compound  symmetry  method  cell volume per atom [Å3/atom]
double perovskite Ba2LuSbO6  -  r²SCAN  14.7
MgCd5Te6  Pm  GGA-PBEsol  34.0